DFT results

Formula, Symmetry, Case, Method, Harmonic lattice specific heat at 298 K computed with the PBEsol functional [J/(mol K)]
Sc2PbTe, P-6m2, -, "PBEsol, harmonic, at constant volume", 95.6
MgIr4Al3 intermetallic, Im-3m, -, "PBEsol, harmonic, at constant volume", 176.8
cubic Laves phase Au2Na, -, element: Au, "PBEsol, harmonic, at constant volume", 72.9
BaSnS2, P21/c, -, "PBEsol, harmonic, at constant volume", 94.8
Hf3IrAu2Al3 intermetallic, P-62m, element: Au, "PBEsol, harmonic, at constant volume", 209.7